First-principles data

r²SCAN run on Pb2(SO4)F2 (lead fluoride sulfate) [C2/c] finished: total (electronic + ionic) dielectric constant = 28.8
r2SCAN+rVV10 run on La6GeP2Se3 [C2/m] finished: average partial charge on lanthanum by Bader partitioning = 1.63 e, average partial charge on germanium by Bader partitioning = -1.87 e, average partial charge on phosphorus by Bader partitioning = -1.83 e, average partial charge on selenium by Bader partitioning = -1.41 e
r²SCAN run on Sr2MgPd3Ge4 [P-4m2] finished: ρλ along the worst axis = 26.1 ×10⁻¹⁶ Ω m²
r2SCAN+rVV10 run on In0.72Ga0.28O1.5 glass (remark: a learned potential made the glass) finished: density (d) = 6.415 g/cc, Young's modulus of elasticity = 103.184 GPa, average cation coordination number = 5.258, average nearest-neighbor bond length = 2.086 Å, formation energy relative to the pure elements = -1.830 eV atom⁻¹
Boltzmann equation in PET-MAD, on a structure that the potential relaxed and DFT didn't run on MgHgSe2 [P-4m2], temperature: 300 finished: off-diagonal fraction κOD/κL at 300 K (phonon Boltzmann transport, MLFF) = 6.00 %, four-phonon scattering fraction for heat-carrying phonons at 300 K (BTE, MLIP) = 33.0 %, MLIP-BTE mean free path Λ50 at 50% thermal conductivity accumulation at 300 K = 8.2 nm, BTE-calculated a-axis lattice thermal conductivity κL at T = 300 K using a machine learning potential (MLP) = 1.67 W/m·K, lattice thermal conductivity along the b axis at 300 K from the Boltzmann transport equation with a machine-learning potential = 1.67 W/m·K, lattice thermal conductivity along [001] at 300 K obtained by solving the BTE with MLIP force constants = 0.95 W/m·K
r2SCAN+rVV10 run on ZrSrBaS4 [I4mm] finished: E above hull = 84 meV atom⁻¹, cohesive energy per atom = 5.38 eV atom⁻¹, theoretical density = 3.93 g/cc
GGA-PBEsol run on CdZr2N [Cmcm] (remark: without LO-TO splitting) finished: maximum zone-center phonon frequency (no LO-TO splitting) = 540 cm⁻¹
r²SCAN run on Bi2Sr2O5 [P21/m] finished: electron effective mass along [001] = 0.21 mₑ, electron effective mass along b = 1.9 mₑ, effective mass of electrons normal to the (100) plane = 4.9 mₑ